Ca10CuAg (I4/mmm) was studied in r²SCAN, where its unit cell volume (24 atoms) equals 867.6 Å³.
Mg2Rh3Al (Cmmm) was studied in r²SCAN, where its unit cell volume (12 atoms) equals 169.7 Å³ and its volume per atom equals 14.14 Å³.
Within GGA-PBEsol, Hf2ZrAl (Pmm2) is found to have a unit cell volume (4 atoms) of 81.27 Å³.
Within HSE06+D3, RbAu(SO4)2 (P-1) is found to have a unit cell volume (12 atoms) of 171.8 Å³.
C11H13CuN5O4 (P-1) was studied in r2SCAN+rVV10, where its unit cell volume (Z = 2) equals 619.5 Å³.
LaHoAl4 (P6/mmm) was studied in r²SCAN, where its unit cell volume equals 134.3 Å³, its number of formula units Z equals 1 and its volume per atom equals 22.39 Å³.
Within GGA-PBE, GaAlIn2O6 (Cm) is found to have a unit cell volume of 240.5 Å³ and a number of atoms in the cell of 20.
Within r²SCAN, yttrium sesquioxide (Y2O3) (R-3c) is found to have a unit cell volume (hexagonal axes, Z = 6) of 436.8 Å³ and a volume per atom of 14.56 Å³.
Within HSE, Y2ScCu3 (P4/mmm) is found to have a unit cell volume (Z = 1) of 119.9 Å³.
Within r²SCAN, Au2InPb3 (P-4m2) is found to have a unit cell volume of 163.3 Å³ and a number of atoms in the cell of 6.
VNi20Al2B6 (Fm-3m) was studied in r²SCAN, where its unit cell volume (116 atoms) equals 1118 Å³ and its volume per atom equals 9.640 Å³.
Within r²SCAN, Cu2TiSb (P4/mmm) is found to have a unit cell volume (Z = 1) of 61.20 Å³.
TaNbTe8 (P422) was studied in r²SCAN, where its unit cell volume equals 302.8 Å³ and its number of formula units Z equals 1.
La2CoIrGe2 (P-4m2) was studied in HSE (remark: doubtful), where its unit cell volume (6 atoms) equals 132.2 Å³.
FeGe6Se3Te4 (R3m) was studied in rev-vdW-DF2, where its unit cell volume (hexagonal axes) equals 1012 Å³ and its number of formula units Z equals 3.
cesium tribromogermanate (CsGeBr3) (P4/mmm) was studied in PET-OMAD-S (machine-learned potential), where its unit cell volume (Z = 1) equals 163.4 Å³.